## orthorhombic Hf3Zr2In (#65)
r2SCAN results
unscreened free-electron (Drude) plasma energy: 3.16 eV
lowest bare plasma energy over all polarisations: 2.89 eV
first (lowest) plasmon energy: 16.61 eV
−ε′/ε″ (633 nm): 0.21
α_s (opaque sample): 40 %
visible transmittance T_vis at a film thickness of 10 nm: 25 %

## tetragonal YScAg4 (#123)
r2SCAN results
unscreened free-electron (Drude) plasma energy: 4.27 eV
lowest bare plasma energy over all polarisations: 3.86 eV
first (lowest) plasmon energy: 10.40 eV
α_s (opaque sample): 48 %
visible transmittance T_vis at a film thickness of 10 nm: 26 %
width of the photon-energy range with hyperbolic dispersion: 0.00 eV

## orthorhombic MgGaAl (#62)
r2SCAN results
unscreened free-electron (Drude) plasma energy: 5.18 eV
lowest bare plasma energy over all polarisations: 4.14 eV
first (lowest) plasmon energy: 14.11 eV
α_s (opaque sample): 31 %
visible transmittance T_vis at a film thickness of 10 nm: 7 %
width of the photon-energy range with hyperbolic dispersion: 0.00 eV

## monoclinic La4RhPTe2 (#10)
r2SCAN+rVV10 results
unscreened free-electron (Drude) plasma energy: 2.11 eV
lowest bare plasma energy over all polarisations: 1.49 eV
first (lowest) plasmon energy: 13.81 eV
α_s (opaque sample): 65 %
visible transmittance T_vis at a film thickness of 10 nm: 40 %
width of the photon-energy range with hyperbolic dispersion: 0.02 eV

## orthorhombic BaSnBi (#71)
r2SCAN+rVV10 results
unscreened free-electron (Drude) plasma energy: 3.33 eV
lowest bare plasma energy over all polarisations: 3.07 eV
first (lowest) plasmon energy: 10.50 eV
α_s (opaque sample): 51 %
visible transmittance T_vis at a film thickness of 10 nm: 31 %
width of the photon-energy range with hyperbolic dispersion: 0.00 eV

## rhombohedral Ca3Pd2Cu7 (#166)
r2SCAN results
unscreened free-electron (Drude) plasma energy: 4.79 eV
first (lowest) plasmon energy: 8.55 eV
−ε′/ε″ (633 nm): 0.62
α_s (opaque sample): 33 %
visible transmittance T_vis at a film thickness of 10 nm: 38 %
width of the photon-energy range with hyperbolic dispersion: 0.00 eV

## rhombohedral Y8BSe3S4 (#166)
r2SCAN results
unscreened free-electron (Drude) plasma energy: 3.03 eV
lowest bare plasma energy over all polarisations: 2.92 eV
first (lowest) plasmon energy: 17.26 eV
−ε′/ε″ (633 nm): 0.46
α_s (opaque sample): 51 %
visible transmittance T_vis at a film thickness of 10 nm: 64 %

## BaPtGa2 (Cmcm)
r2SCAN results
unscreened free-electron (Drude) plasma energy: 3.90 eV
lowest bare plasma energy over all polarisations: 2.96 eV
first (lowest) plasmon energy: 11.71 eV
−ε′/ε″ (633 nm): 0.40
α_s (opaque sample): 43 %
visible transmittance T_vis at a film thickness of 10 nm: 37 %

## Ca2Ir12Si7 (P-6)
r2SCAN results
unscreened free-electron (Drude) plasma energy: 1.57 eV
lowest bare plasma energy over all polarisations: 1.06 eV
first (lowest) plasmon energy: 21.74 eV
α_s (opaque sample): 45 %
visible transmittance T_vis at a film thickness of 10 nm: 22 %
width of the photon-energy range with hyperbolic dispersion: 0.00 eV

## orthorhombic Sc4Cu3Zn (#47)
r2SCAN results
unscreened free-electron (Drude) plasma energy: 4.84 eV
lowest bare plasma energy over all polarisations: 4.69 eV
first (lowest) plasmon energy: 13.07 eV
−ε′/ε″ (633 nm): 0.15
α_s (opaque sample): 43 %
visible transmittance T_vis at a film thickness of 10 nm: 46 %

## rhombohedral SrPdGaAl (#160)
r2SCAN results
unscreened free-electron (Drude) plasma energy: 4.93 eV
lowest bare plasma energy over all polarisations: 2.70 eV
first (lowest) plasmon energy: 12.52 eV
−ε′/ε″ (633 nm): 0.85
α_s (opaque sample): 43 %

## BaAu2In (P63/mmc)
r2SCAN results
unscreened free-electron (Drude) plasma energy: 5.25 eV
lowest bare plasma energy over all polarisations: 2.62 eV
first (lowest) plasmon energy: 8.00 eV
−ε′/ε″ (633 nm): 0.56
α_s (opaque sample): 38 %
visible transmittance T_vis at a film thickness of 10 nm: 43 %

## tetragonal SrLa2B18 (#123)
r2SCAN results
unscreened free-electron (Drude) plasma energy: 4.50 eV
lowest bare plasma energy over all polarisations: 3.61 eV
first (lowest) plasmon energy: 1.57 eV
optical transparency window width ΔE above the plasmon: 0.45 eV
α_s (opaque sample): 55 %
visible transmittance T_vis at a film thickness of 10 nm: 68 %

## rhombohedral Cu3Ir3S8 (#166)
r2SCAN results
unscreened free-electron (Drude) plasma energy: 1.39 eV
lowest bare plasma energy over all polarisations: 1.33 eV
first (lowest) plasmon energy: 21.82 eV
α_s (opaque sample): 62 %
visible transmittance T_vis at a film thickness of 10 nm: 49 %
width of the photon-energy range with hyperbolic dispersion: 0.00 eV

## tetragonal CaVNiP2 (#119)
r2SCAN results
unscreened free-electron (Drude) plasma energy: 2.21 eV
lowest bare plasma energy over all polarisations: 2.12 eV
first (lowest) plasmon energy: 18.03 eV
α_s (opaque sample): 56 %
visible transmittance T_vis at a film thickness of 10 nm: 32 %
width of the photon-energy range with hyperbolic dispersion: 0.00 eV

## cubic Mn2TaAl (#225)
r2SCAN results
unscreened free-electron (Drude) plasma energy: 3.93 eV
first (lowest) plasmon energy: 19.44 eV
α_s (opaque sample): 45 %
visible transmittance T_vis at a film thickness of 10 nm: 28 %
mean interband ε″ (800–2500 nm): 35

## BaAg2In (R-3m)
r2SCAN results
unscreened free-electron (Drude) plasma energy: 4.78 eV
lowest bare plasma energy over all polarisations: 2.19 eV
first (lowest) plasmon energy: 7.79 eV
−ε′/ε″ (633 nm): 0.76
α_s (opaque sample): 38 %
visible transmittance T_vis at a film thickness of 10 nm: 51 %

## tetragonal Ru5ZnSi4 (#123)
r2SCAN results
unscreened free-electron (Drude) plasma energy: 5.33 eV
lowest bare plasma energy over all polarisations: 3.34 eV
α_s (opaque sample): 45 %
visible transmittance T_vis at a film thickness of 10 nm: 40 %
mean interband ε″ (800–2500 nm): 19

## monoclinic Y2PtZn (#11)
r2SCAN results
unscreened free-electron (Drude) plasma energy: 3.18 eV
lowest bare plasma energy over all polarisations: 2.70 eV
first (lowest) plasmon energy: 12.88 eV
−ε′/ε″ (633 nm): 0.61
α_s (opaque sample): 38 %
visible transmittance T_vis at a film thickness of 10 nm: 38 %

## orthorhombic Y6AuZn5 (#65)
r2SCAN results
unscreened free-electron (Drude) plasma energy: 3.35 eV
lowest bare plasma energy over all polarisations: 3.14 eV
first (lowest) plasmon energy: 12.59 eV
α_s (opaque sample): 47 %
visible transmittance T_vis at a film thickness of 10 nm: 29 %
width of the photon-energy range with hyperbolic dispersion: 0.00 eV

## monoclinic Mg8Pd2Ag (#12)
r2SCAN results
unscreened free-electron (Drude) plasma energy: 6.40 eV
lowest bare plasma energy over all polarisations: 5.62 eV
first (lowest) plasmon energy: 11.46 eV
−ε′/ε″ (633 nm): 0.59
α_s (opaque sample): 24 %
visible transmittance T_vis at a film thickness of 10 nm: 21 %

## cubic Li2PdGa (#216)
r2SCAN results
unscreened free-electron (Drude) plasma energy: 7.60 eV
first (lowest) plasmon energy: 7.46 eV
−ε′/ε″ (633 nm): 4.0
α_s (opaque sample): 17 %
visible transmittance T_vis at a film thickness of 10 nm: 55 %
mean interband ε″ (800–2500 nm): 25

## La2IrGe3 (P6/mmm)
r2SCAN results
unscreened free-electron (Drude) plasma energy: 2.95 eV
lowest bare plasma energy over all polarisations: 2.86 eV
first (lowest) plasmon energy: 13.93 eV
α_s (opaque sample): 50 %
visible transmittance T_vis at a film thickness of 10 nm: 28 %
width of the photon-energy range with hyperbolic dispersion: 0.00 eV

## monoclinic CaLa2ScBi4 (#10)
r2SCAN+rVV10 results
unscreened free-electron (Drude) plasma energy: 2.60 eV
lowest bare plasma energy over all polarisations: 2.32 eV
first (lowest) plasmon energy: 13.50 eV
α_s (opaque sample): 59 %
visible transmittance T_vis at a film thickness of 10 nm: 43 %
width of the photon-energy range with hyperbolic dispersion: 0.00 eV

## tetragonal La5AsS4 (#139)
r2SCAN+rVV10 results
unscreened free-electron (Drude) plasma energy: 4.78 eV
lowest bare plasma energy over all polarisations: 4.44 eV
first (lowest) plasmon energy: 11.48 eV
−ε′/ε″ (633 nm): 0.04
α_s (opaque sample): 47 %
visible transmittance T_vis at a film thickness of 10 nm: 74 %

## tetragonal Pt4Zn (#87)
r2SCAN results
unscreened free-electron (Drude) plasma energy: 3.51 eV
lowest bare plasma energy over all polarisations: 3.28 eV
−ε′/ε″ (633 nm): 0.27
α_s (opaque sample): 33 %
visible transmittance T_vis at a film thickness of 10 nm: 12 %
width of the photon-energy range with hyperbolic dispersion: 0.00 eV

## rhombohedral Cu3Al (#166)
r2SCAN results
unscreened free-electron (Drude) plasma energy: 7.97 eV
lowest bare plasma energy over all polarisations: 7.91 eV
first (lowest) plasmon energy: 15.00 eV
−ε′/ε″ (633 nm): 1.9
α_s (opaque sample): 26 %
visible transmittance T_vis at a film thickness of 10 nm: 48 %

## Zr6InSn (P-6m2)
r2SCAN results
unscreened free-electron (Drude) plasma energy: 2.59 eV
lowest bare plasma energy over all polarisations: 2.03 eV
first (lowest) plasmon energy: 16.49 eV
α_s (opaque sample): 40 %
visible transmittance T_vis at a film thickness of 10 nm: 22 %
width of the photon-energy range with hyperbolic dispersion: 0.00 eV

## trigonal Ni2Pt3Ag (#164)
r2SCAN results
unscreened free-electron (Drude) plasma energy: 6.79 eV
lowest bare plasma energy over all polarisations: 4.98 eV
first (lowest) plasmon energy: 23.51 eV
−ε′/ε″ (633 nm): 0.71
α_s (opaque sample): 28 %
visible transmittance T_vis at a film thickness of 10 nm: 23 %

## orthorhombic Ti6Mo5Ni (#65)
r2SCAN results
unscreened free-electron (Drude) plasma energy: 4.93 eV
lowest bare plasma energy over all polarisations: 3.89 eV
first (lowest) plasmon energy: 11.07 eV
−ε′/ε″ (633 nm): 0.34
α_s (opaque sample): 32 %
visible transmittance T_vis at a film thickness of 10 nm: 23 %

## tetragonal Ca2ZnAl7 (#99)
r2SCAN results
unscreened free-electron (Drude) plasma energy: 4.25 eV
lowest bare plasma energy over all polarisations: 2.17 eV
first (lowest) plasmon energy: 13.50 eV
α_s (opaque sample): 39 %
visible transmittance T_vis at a film thickness of 10 nm: 12 %
width of the photon-energy range with hyperbolic dispersion: 0.00 eV

## tetragonal Nb14MoRh (#123)
r2SCAN results
unscreened free-electron (Drude) plasma energy: 6.78 eV
lowest bare plasma energy over all polarisations: 6.73 eV
first (lowest) plasmon energy: 10.68 eV
−ε′/ε″ (633 nm): 0.29
α_s (opaque sample): 31 %
visible transmittance T_vis at a film thickness of 10 nm: 17 %